Q: What does r2SCAN and r2SCAN+rVV10 give for Ag3VSe3S (R3m)?
A: The electronic dielectric constant is 6.09, the ionic permittivity is 0.56, the index of refraction (n) is 2.47, the birefringence Δn is 0.052, the optical reflectivity at photon energies below Eg is 0.179 and the high-frequency polarizability α∞ is 33.0 Å³ per formula unit.

Q: What does r2SCAN+U and HSE06 give for Fe(TeO3)F (P21/c)?
A: The electronic dielectric constant is 4.17, the ionic permittivity is 8.38, the index of refraction (n) is 2.04, the birefringence Δn is 0.181, the optical reflectivity at photon energies below Eg is 0.117 and the high-frequency polarizability α∞ is 9.90 Å³ per formula unit.

Q: What does r2SCAN give for monoclinic CaZnSiO4·H2O (Cc, #9)?
A: The electronic dielectric constant is 2.86, the ionic permittivity is 4.52, the index of refraction (n) is 1.69, the birefringence Δn is 0.004, the optical reflectivity at photon energies below Eg is 0.066 and the high-frequency polarizability α∞ is 9.74 Å³ per formula unit.
Experimentally, it has a refractive index of 1.667 (clinohedrite, at 589 nm, single value for biaxial crystal) and a size of the birefringence of 0.007 (clinohedrite, single crystal, at 589 nm).

Q: What does HSE06 give for AgFeSi2O6 (C2/c)?
A: The electronic dielectric constant is 3.56, the index of refraction (n) is 1.89, the birefringence Δn is 0.036, the optical reflectivity at photon energies below Eg is 0.094 and the high-frequency polarizability α∞ is 12.2 Å³ per formula unit.